Computed values

| compound | space group | theory | result |
|---|---|---|---|
| SbAl5P3As3 | Cm | GFN1-xTB (tight binding) | conventional cell volume 488.7 Å³; number of atoms in the cell 24 |
| CsLuGeO4 | Pnma | HSEsol | conventional cell volume (Z = 4) 597.2 Å³ |